First-principles data

Formula, Symmetry, Theory, Result
VMoB₃, "Cmcm, no. 63", r2SCAN, cell volume (20 atoms) 176.0 Å³; volume per atom 8.800 Å³
Ge₃Si₂C, "I4̄m2, no. 119", PBEsol, unit cell volume 214.7 Å³; number of atoms in the cell 12; volume per atom 17.89 Å³